Formula & Symmetry & Theory & Result \\
\hline
BaCo$_3$V$_2$O$_8$(OH)$_2$ & R-3m & r²SCAN+U & conventional cell volume (hexagonal axes) 638.3 Å³; number of atoms in the cell 54 \\
BaCu$_2$Se$_2$ & I4/mmm & r²SCANh & unit cell volume 215.5 Å³; number of formula units Z 2; volume per atom 21.55 Å³ \\
HgS & P3m1 & PBEsol & unit cell volume 405.9 Å³; number of atoms in the cell 16 \\
SrPdPtGa$_2$ & P4/nmm & r²SCAN & cell volume V (Z = 2) 198.6 Å³; volume per atom 19.86 Å³ \\
LiNa3I4 & I-42m & PBEsol & unit cell volume (16 atoms) 647.8 Å³ \\
W$_5$S$_6$ & P-31c & r²SCAN & conventional cell volume 336.6 Å³; number of formula units Z 2 \\
Ti7Al & P4/mmm & PBEsol & volume of the unit cell (Z = 1) 131.5 Å³ \\
TiOF & P2$_1$/c & r²SCAN+rVV10 & cell volume V 136.4 Å³; number of atoms in the cell 12 \\